First-principles data

[hybrid DFT (HSE06)] Rh3Mg2In (P4/mmm): conventional cell volume (6 atoms) = 91.45 Å³
[DFT-PBE] Y2AlSnGe2 (C2/m): conventional cell volume = 267.0 Å³, number of formula units Z = 2